Calculated properties

r2SCAN+U gives AgK4Np3O12 [Im-3m, #229] a Fermi-level density of states of 0.17 per eV per atom.
r2SCAN meta-GGA gives CaRh2CuB [P4/mmm] an enthalpy of formation of -0.42 eV atom⁻¹.